Computed values

When NaCl-type AgF is calculated with DFT-HSE06, the volume of the conventional unit cell is 125.1 Å³ and the number of atoms in the cell is 8. We ran DFT-r2SCAN on cobalt aluminum sulfide (Co4AlS8) [No. 216] and found that its unit cell volume (Z = 4) is 865.8 Å³.